First-principles data

* monoclinic FrTaBr$_6$ (C2/c): r2SCAN+rVV10 mean electron effective mass 2.60 electron masses
* MnZrV2O6 (P1): r2SCAN+U mean electron effective mass 6.20 electron masses
* β-lead monoxide (Pbcm), under 3 GPa: DFT (LDA) mean electron effective mass 0.27 electron masses
* monoclinic zirconium phosphate sulfate (Zr$_2$(PO$_4$)$_2$(SO$_4$)) (Cc): DFT (r2SCAN) mean electron effective mass 8.00 electron masses
* trigonal K$_3$CrW$_2$O$_9$ (P-3m1): r2SCAN+U mean electron effective mass 1.30 electron masses
* triclinic Al4Br4S2SeTe (P1): r2SCAN+D3(BJ) (remark: doubtful) mean electron effective mass 0.48 electron masses
* C20H14MnO10 (P-1): r2SCAN+rVV10 mean electron effective mass 6.70 electron masses
* monoclinic Rb$_2$MgThTe$_4$ (P2/m): r2SCAN+rVV10 mean electron effective mass 0.75 electron masses
* monoclinic La$_2$TaNbO$_8$ (C2): hybrid DFT (HSE06) (remark: doubtful) mean electron effective mass 1.14 electron masses
* monoclinic In$_3$SbSe$_6$ (C2/m): HSE06 with spin-orbit coupling where it matters, over all directions mean electron effective mass 0.43 electron masses
* monoclinic Rb$_2$TeBr$_3$Cl$_3$ (Cm): DFT (LDA) (remark: doubtful) mean electron effective mass 0.42 electron masses
* triclinic Li$_2$WSi$_2$O$_7$ (P-1): r2SCAN+U mean electron effective mass 41.00 electron masses
* orthorhombic Li$_2$CdCl$_4$ (Imma): DFT (r2SCAN) mean electron effective mass 0.45 electron masses
* monoclinic C$_6$H$_{18}$Si$_2$Te (C2/c): r2SCAN+rVV10 mean electron effective mass 1.70 electron masses
* tetragonal Cd$_5$S$_2$SeTe$_2$ (I-4m2): HLE17 mean electron effective mass 0.15 electron masses
* trigonal InAl$_2$F$_9$ (P321): DFT (r2SCAN) mean electron effective mass 0.75 electron masses
* monoclinic Rb$_3$LaV$_2$O$_8$ (P2$_1$/m): DFT (r2SCAN) mean electron effective mass 14.00 electron masses
* monoclinic CeVO$_4$Cl (C2/m): DFT (r2SCAN) mean electron effective mass 21.00 electron masses
* rhombohedral TlAcCl (R-3m): r2SCAN+rVV10 mean electron effective mass 0.24 electron masses
* trigonal Ca$_3$Fe$_3$SbSi$_2$O$_{14}$ (P321): r2SCAN+U mean electron effective mass 6.10 electron masses
* orthorhombic Sr$_2$HfSe$_4$ (Pbam): r2SCAN+rVV10 mean electron effective mass 0.58 electron masses
* monoclinic C$_6$FI$_2$N$_3$O$_6$ (C2), under 0.5 GPa: r2SCAN+D3(BJ) (remark: doubtful) mean electron effective mass 4.61 electron masses
* NaLi2Rh3S6 (R-3): GLLB-SC (remark: doubtful) mean electron effective mass 0.62 electron masses
* SrMg2Sb2 (P-3m1): r2SCAN+rVV10 mean electron effective mass 0.33 electron masses
* monoclinic Sr$_3$WS$_6$ (C2/m): WC mean electron effective mass 0.39 electron masses
* rhombohedral SiBiTe$_3$ (R-3): r2SCAN+D3(BJ) mean electron effective mass 0.15 electron masses
* orthorhombic LiVN$_2$ (Pna2$_1$): DFT (r2SCAN) mean electron effective mass 1.40 electron masses
* tetragonal CsRbS (P4/nmm): r2SCAN+rVV10 mean electron effective mass 0.37 electron masses
* tetragonal KLiCrO$_4$ (I-4), biaxial ε$_∥$ = -1%, (001) plane: HSE03 mean electron effective mass 4.23 electron masses
* rhombohedral LaHBrI (R3m): r2SCAN+D3(BJ) (remark: doubtful) mean electron effective mass 1.52 electron masses
* triclinic Sb$_4$O$_2$S$_3$ (P-1): r2SCAN+rVV10 mean electron effective mass 0.70 electron masses
* rhombohedral ZnHfF$_6$ (R-3): DFT (r2SCAN) mean electron effective mass 0.59 electron masses